First-principles data

compound  symmetry  method  result
L12 FePd3  Pm-3m  vdW-DF-cx  volume of the conventional unit cell 56.31 Å³; number of atoms in the cell 4
CuTa₂  P2₁/m  DFT (r2SCAN)  volume of the unit cell (Z = 2) 95.64 Å³
VBiLi₂S₆  R3̄  DFT (PBEsol)  cell volume V (hexagonal axes, Z = 3) 575.7 Å³
NiTiSi₂  P4/nmm  DFT (r2SCAN)  unit cell volume 105.9 Å³; number of atoms in the cell 8; volume per atom 13.23 Å³
CuKS₄  C2/c  hybrid DFT (HSE06)  unit cell volume 600.5 Å³; number of atoms in the cell 24; volume per atom 25.02 Å³
cubic spinel germanium(IV) nitride  -  DFT (PBE)  cell volume (56 atoms) 576.0 Å³; volume per atom 10.29 Å³
ZrAl₂BaO₆  P4/mmm  SevenNet-l3i5 (machine-learned potential)  cell volume 107.7 Å³; number of formula units Z 1
Ag32Sn7WSe32  Cm  r²SCAN+rVV10  volume of the unit cell (Z = 2) 3480 Å³
Mg3CdZn2S6  Cm  DFT (PBEsol)  unit cell volume 522.2 Å³; number of atoms in the cell 24; volume per atom 21.76 Å³
CuRu  Pm-3m  PET-OMat-S (machine-learned potential)  unit cell volume (2 atoms) 25.70 Å³
diamond cubic Si  Fd-3m  PET-OMat-S (machine-learned potential)  unit cell volume 163.4 Å³; number of atoms in the cell 8
Ta₄Si₃P  R3̄m  DFT (r2SCAN)  volume of the conventional unit cell (hexagonal axes, 24 atoms) 400.7 Å³
titanium(IV) sulfide (TiS₂)  P3̄m1  PBE+D3(BJ)  volume of the unit cell 53.75 Å³; number of atoms in the cell 3
gadolinium monosilicide (GdSi)  Pnma  vdW-DF3-opt2  volume of the unit cell (8 atoms) 176.2 Å³; volume per atom 22.02 Å³
SrCa3Pd2Ni2As8  Cm  MACE-MPA-0 (machine-learned potential)  volume of the unit cell 653.9 Å³; number of formula units Z 2
ThGeOS₂  P4/nmm  r²SCAN+rVV10  unit cell volume (Z = 2) 191.9 Å³